According to MACE-MPA-0 (machine-learned potential), Pt3CoSi4 [I4mm] has a unit cell volume of 220.0 Å³, a number of atoms in the cell of 16 and a volume per atom of 13.75 Å³.
At the r²SCAN level, SnMn2 [P6_3/mmc] shows a volume of the conventional unit cell (Z = 2) of 106.4 Å³.